Calculated properties

With PBEsol, we obtain for MgCu₂SnTe₄ (space group No. 82) a cell volume V of 468.6 Å³ and a number of formula units Z of 2.

With r²SCAN, we obtain for GdZnSn (space group P63/mmc) a conventional cell volume of 141.6 Å³ and a number of atoms in the cell of 6.

With r²SCAN+U, we obtain for Rb2AgPuCl6 (space group I4/m) a conventional cell volume of 609.8 Å³ and a number of formula units Z of 2.

With PBE, we obtain for beta1-NiZn a unit cell volume of 24.20 Å³, a number of formula units Z of 1 and a volume per atom of 12.10 Å³.

Calculations on nickel germanide (NiGe) (space group No. 221) with r²SCAN-L yield a cell volume V of 25.92 Å³ and a number of formula units Z of 1.

Calculations on CdCl2-type NiCl2 (space group R-3m) with r²SCAN yield a unit cell volume (hexagonal axes, 9 atoms) of 189.5 Å³.

Calculations on Hf2Si2CGe3 (space group Cmm2) with PBEsol yield a cell volume (Z = 2) of 291.6 Å³.

Calculations on CaVSiO₅ (space group No. 14) with r²SCAN+U yield a conventional cell volume (Z = 4) of 361.6 Å³.

With HSE06, we obtain for KGeO6I (space group P312) a cell volume V of 132.8 Å³ and a number of formula units Z of 1.

Calculations on Cs3Rb2OBr3 (space group P4/mmm) with r²SCAN+rVV10 yield a volume of the conventional unit cell of 364.7 Å³ and a number of formula units Z of 1.

Calculations on BaMgSi (space group No. 129) with AM05 yield a volume of the unit cell of 164.6 Å³, a number of atoms in the cell of 6 and a volume per atom of 27.43 Å³.

With HSE06, we obtain for Hf₂AlC (space group No. 12) a unit-cell volume of 132.8 Å³ and a number of atoms in the cell of 8.

Calculations on ScCd2TaO6 (space group P4/mmm) with MACE-MPA-0 (machine-learned potential) yield a cell volume V of 132.3 Å³ and a number of formula units Z of 1.

Calculations on Ca₃Ni₄Ga₇ (space group No. 12) with r²SCAN yield a unit cell volume of 469.0 Å³, a number of atoms in the cell of 28 and a volume per atom of 16.75 Å³.

Calculations on Li3MgZn6Al2 (space group R3m) with r²SCAN+D3(BJ) yield a cell volume V (hexagonal axes) of 560.0 Å³, a number of formula units Z of 3 and a volume per atom of 15.56 Å³.

Calculations on YScAl2O6 (space group P-3m1) with PBE yield a unit-cell volume (Z = 1) of 113.1 Å³.

With r²SCAN+D3, we obtain for rutile-type osmium dioxide a cell volume V of 63.36 Å³, a number of atoms in the cell of 6 and a volume per atom of 10.56 Å³.

Calculations on TaNb2PO10 (space group P4mm) with SevenNet-l3i5 (machine-learned potential) yield a cell volume V (14 atoms) of 239.5 Å³.

With PET-OMat-S (machine-learned potential), we obtain for Hf₃SnN (space group No. 63) a cell volume V of 355.6 Å³ and a number of formula units Z of 4.

Calculations on alpha-InCl (space group P213) with vdW-DF-cx yield a cell volume V (64 atoms) of 1782 Å³.

With PBEsol, we obtain for SrCdSn₂O₆ (space group No. 146) a cell volume (hexagonal axes, 30 atoms) of 415.4 Å³.

With PBEsol, we obtain for Sr2InTaO6 (space group P21/c) a cell volume V (Z = 2) of 267.1 Å³.

Calculations on Bi4STe2Se3 (space group Cm) with PET-MAD-S 1.6+D3(BJ) (machine-learned potential) yield a volume of the unit cell of 604.1 Å³ and a number of atoms in the cell of 20.

With MACE-MPA-0 (machine-learned potential), we obtain for tetragonal zirconia a unit cell volume (Z = 2) of 70.57 Å³ and a volume per atom of 11.76 Å³.